Calculated properties

## monoclinic Sr2Mg3Si4 (space group No. 12)
r²SCAN results
distance to the convex hull: 2 meV atom⁻¹
atomisation energy per atom: 3.44 eV atom⁻¹
DOS at EF: 0.28 per eV per atom
Sommerfeld constant without mass enhancement: 5.85 mJ/(mol K²)
theoretical density: 2.93 g cm⁻³

## monoclinic HfTi2Ni3PdAs4 (space group No. 6)
r²SCAN results
distance to the convex hull: 33 meV atom⁻¹
atomisation energy per atom: 4.87 eV atom⁻¹
DOS at EF: 0.19 per eV per atom
Sommerfeld constant without mass enhancement: 4.8 mJ/(mol K²)
theoretical density: 8.39 g cm⁻³
ΔEf with SOC: -0.752 eV atom⁻¹

## MgPt4CuAl2 (space group R-3m)
r²SCAN results
distance to the convex hull: 55 meV atom⁻¹
atomisation energy per atom: 5.28 eV atom⁻¹
DOS at EF: 0.41 per eV per atom
Sommerfeld constant without mass enhancement: 7.68 mJ/(mol K²)
theoretical density: 13.42 g cm⁻³
ΔEf with SOC: -0.801 eV atom⁻¹

## orthorhombic CuTiSn2Se5 (space group No. 36)
r2SCAN+rVV10 results
distance to the convex hull: 61 meV atom⁻¹
atomisation energy per atom: 3.93 eV atom⁻¹
DOS at EF: 0.20 per eV per atom
Sommerfeld constant without mass enhancement: 4.14 mJ/(mol K²)
theoretical density: 5.91 g cm⁻³
ΔEf with SOC: -0.646 eV atom⁻¹

## orthorhombic YSnGe (space group No. 63)
r²SCAN results
distance to the convex hull: 0.0 meV atom⁻¹
atomisation energy per atom: 4.43 eV atom⁻¹
DOS at EF: 0.40 per eV per atom
Sommerfeld constant without mass enhancement: 2.82 mJ/(mol K²)
theoretical density: 6.50 g cm⁻³
ΔEf with SOC: -0.681 eV atom⁻¹

## cubic CoRhAl2 (space group No. 225)
r²SCAN results
distance to the convex hull: 18 meV atom⁻¹
atomisation energy per atom: 5.17 eV atom⁻¹
DOS at EF: 0.24 per eV per atom
Sommerfeld constant without mass enhancement: 2.32 mJ/(mol K²)
theoretical density: 7.19 g cm⁻³

## Cu3Sb (space group P63/mmc)
r²SCAN results
distance to the convex hull: 89 meV atom⁻¹
atomisation energy per atom: 3.47 eV atom⁻¹
DOS at EF: 0.24 per eV per atom
Sommerfeld constant without mass enhancement: 2.24 mJ/(mol K²)
theoretical density: 8.90 g cm⁻³
ΔEf with SOC: 0.092 eV atom⁻¹
measured: Cu3Sb (phase not stated): formation enthalpy = -0.0271 eV/atom (298 K)

## LaSi3 (space group P63/mmc)
r²SCAN results
distance to the convex hull: 143 meV atom⁻¹
atomisation energy per atom: 4.87 eV atom⁻¹
DOS at EF: 0.34 per eV per atom
Sommerfeld constant without mass enhancement: 3.16 mJ/(mol K²)
theoretical density: 4.67 g cm⁻³

## rhombohedral SrNi2In (space group No. 166)
r²SCAN results
distance to the convex hull: 82 meV atom⁻¹
atomisation energy per atom: 3.57 eV atom⁻¹
DOS at EF: 0.67 per eV per atom
Sommerfeld constant without mass enhancement: 6.28 mJ/(mol K²)
theoretical density: 6.11 g cm⁻³

## MgPd3Cu2 (space group P-3m1)
r²SCAN results
distance to the convex hull: 0.0 meV atom⁻¹
atomisation energy per atom: 4.01 eV atom⁻¹
DOS at EF: 0.21 per eV per atom
Sommerfeld constant without mass enhancement: 2.94 mJ/(mol K²)
theoretical density: 9.41 g cm⁻³

## Y5Cu4Ga (space group P4/mmm)
r²SCAN results
distance to the convex hull: 39 meV atom⁻¹
atomisation energy per atom: 4.21 eV atom⁻¹
DOS at EF: 0.60 per eV per atom
Sommerfeld constant without mass enhancement: 14.2 mJ/(mol K²)
theoretical density: 6.02 g cm⁻³

## monoclinic Zr4Ni2Al5 (space group No. 10)
r²SCAN results
distance to the convex hull: 147 meV atom⁻¹
atomisation energy per atom: 5.03 eV atom⁻¹
DOS at EF: 0.47 per eV per atom
Sommerfeld constant without mass enhancement: 12.2 mJ/(mol K²)
theoretical density: 5.25 g cm⁻³

## orthorhombic LaTe2 (space group No. 28)
r2SCAN+rVV10 results
distance to the convex hull: 0.0 meV atom⁻¹
atomisation energy per atom: 4.72 eV atom⁻¹
DOS at EF: 0.09 per eV per atom
Sommerfeld constant without mass enhancement: 0.66 mJ/(mol K²)
theoretical density: 6.81 g cm⁻³
ΔEf with SOC: -1.637 eV atom⁻¹
measured: LaTe2 (Fe2As structure, P4/nmm): density = 6.82 g/cm³

## tetragonal Sr2Mg (space group No. 123)
r²SCAN results
distance to the convex hull: 28 meV atom⁻¹
atomisation energy per atom: 1.79 eV atom⁻¹
DOS at EF: 1.00 per eV per atom
Sommerfeld constant without mass enhancement: 7.08 mJ/(mol K²)
theoretical density: 2.54 g cm⁻³

## NbPtGa2 (space group P4/mmm)
r²SCAN results
distance to the convex hull: 122 meV atom⁻¹
atomisation energy per atom: 4.95 eV atom⁻¹
DOS at EF: 0.47 per eV per atom
Sommerfeld constant without mass enhancement: 4.44 mJ/(mol K²)
theoretical density: 11.39 g cm⁻³
ΔEf with SOC: -0.487 eV atom⁻¹

## Sc2C (space group R-3m)
r²SCAN results
distance to the convex hull: 0.0 meV atom⁻¹
atomisation energy per atom: 5.80 eV atom⁻¹
DOS at EF: 0.54 per eV per atom
Sommerfeld constant without mass enhancement: 3.84 mJ/(mol K²)
theoretical density: 3.18 g cm⁻³

## orthorhombic TlMnZrTe3 (space group No. 63)
r2SCAN+rVV10 results
distance to the convex hull: 8 meV atom⁻¹
atomisation energy per atom: 3.95 eV atom⁻¹
DOS at EF: 0.35 per eV per atom
Sommerfeld constant without mass enhancement: 4.86 mJ/(mol K²)
theoretical density: 7.03 g cm⁻³
ΔEf with SOC: -0.700 eV atom⁻¹

## tetragonal Ba2Pt3AgSb4 (space group No. 115)
r2SCAN+rVV10 results
distance to the convex hull: 16 meV atom⁻¹
atomisation energy per atom: 4.55 eV atom⁻¹
DOS at EF: 0.46 per eV per atom
Sommerfeld constant without mass enhancement: 10.9 mJ/(mol K²)
theoretical density: 9.87 g cm⁻³
ΔEf with SOC: -0.811 eV atom⁻¹

## Y6MgAl3 (space group P21/m)
r²SCAN results
distance to the convex hull: 61 meV atom⁻¹
atomisation energy per atom: 3.99 eV atom⁻¹
DOS at EF: 0.80 per eV per atom
Sommerfeld constant without mass enhancement: 18.8 mJ/(mol K²)
theoretical density: 4.07 g cm⁻³

## cubic BaRhZn3 (space group No. 221)
r²SCAN results
distance to the convex hull: 15 meV atom⁻¹
atomisation energy per atom: 2.76 eV atom⁻¹
DOS at EF: 0.51 per eV per atom
Sommerfeld constant without mass enhancement: 6.05 mJ/(mol K²)
theoretical density: 6.31 g cm⁻³

## orthorhombic Ti5Ru6Zn (space group No. 71)
r²SCAN results
distance to the convex hull: 0.0 meV atom⁻¹
atomisation energy per atom: 5.94 eV atom⁻¹
DOS at EF: 0.49 per eV per atom
Sommerfeld constant without mass enhancement: 14.0 mJ/(mol K²)
theoretical density: 8.88 g cm⁻³

## monoclinic Ti8CuC4 (space group No. 12)
r²SCAN results
distance to the convex hull: 84 meV atom⁻¹
atomisation energy per atom: 6.16 eV atom⁻¹
DOS at EF: 0.58 per eV per atom
Sommerfeld constant without mass enhancement: 17.8 mJ/(mol K²)
theoretical density: 4.80 g cm⁻³

## Ca6Mg5Ag (space group Cmmm)
r²SCAN results
distance to the convex hull: 45 meV atom⁻¹
atomisation energy per atom: 2.09 eV atom⁻¹
DOS at EF: 0.70 per eV per atom
Sommerfeld constant without mass enhancement: 19.8 mJ/(mol K²)
theoretical density: 2.15 g cm⁻³

## La8Al2Ge (space group C2/m)
r²SCAN results
distance to the convex hull: 60 meV atom⁻¹
atomisation energy per atom: 4.20 eV atom⁻¹
DOS at EF: 0.84 per eV per atom
Sommerfeld constant without mass enhancement: 21.9 mJ/(mol K²)
theoretical density: 5.98 g cm⁻³

## orthorhombic BaAg10Zn2 (space group No. 69)
r²SCAN results
distance to the convex hull: 18 meV atom⁻¹
atomisation energy per atom: 2.68 eV atom⁻¹
DOS at EF: 0.31 per eV per atom
Sommerfeld constant without mass enhancement: 9.5 mJ/(mol K²)
theoretical density: 8.98 g cm⁻³

## orthorhombic Ba2AuNpS5 (space group No. 36)
r2SCAN+rVV10 results
distance to the convex hull: 68 meV atom⁻¹
atomisation energy per atom: 4.88 eV atom⁻¹
DOS at EF: 0.18 per eV per atom
Sommerfeld constant without mass enhancement: 3.87 mJ/(mol K²)
theoretical density: 6.21 g cm⁻³
ΔEf with SOC: -1.710 eV atom⁻¹

## tetragonal ScTaGe (space group No. 129)
r²SCAN results
distance to the convex hull: 0.0 meV atom⁻¹
atomisation energy per atom: 5.96 eV atom⁻¹
DOS at EF: 0.45 per eV per atom
Sommerfeld constant without mass enhancement: 3.15 mJ/(mol K²)
theoretical density: 8.72 g cm⁻³
ΔEf with SOC: -0.666 eV atom⁻¹

## hexagonal BaPtPbH2 (space group No. 194)
r²SCAN results
distance to the convex hull: 36 meV atom⁻¹
atomisation energy per atom: 3.67 eV atom⁻¹
DOS at EF: 0.25 per eV per atom
Sommerfeld constant without mass enhancement: 2.95 mJ/(mol K²)
theoretical density: 9.29 g cm⁻³
ΔEf with SOC: -0.632 eV atom⁻¹

## tetragonal LaAgIn5 (space group No. 123)
r²SCAN results
distance to the convex hull: 11 meV atom⁻¹
atomisation energy per atom: 3.04 eV atom⁻¹
DOS at EF: 0.44 per eV per atom
Sommerfeld constant without mass enhancement: 7.28 mJ/(mol K²)
theoretical density: 7.53 g cm⁻³

## Nb2Mn3Ru (space group C2/m)
r²SCAN results
distance to the convex hull: 31 meV atom⁻¹
atomisation energy per atom: 4.92 eV atom⁻¹
DOS at EF: 1.04 per eV per atom
Sommerfeld constant without mass enhancement: 14.76 mJ/(mol K²)
theoretical density: 8.41 g cm⁻³

## La2MnPd3Ge4 (space group P-4m2)
r²SCAN results
distance to the convex hull: 19 meV atom⁻¹
atomisation energy per atom: 4.71 eV atom⁻¹
DOS at EF: 0.41 per eV per atom
Sommerfeld constant without mass enhancement: 9.8 mJ/(mol K²)
theoretical density: 7.97 g cm⁻³

## InSb3 (space group P4/nmm)
r2SCAN+rVV10 results
distance to the convex hull: 71 meV atom⁻¹
atomisation energy per atom: 2.79 eV atom⁻¹
DOS at EF: 0.24 per eV per atom
Sommerfeld constant without mass enhancement: 2.24 mJ/(mol K²)
theoretical density: 6.79 g cm⁻³
ΔEf with SOC: -0.029 eV atom⁻¹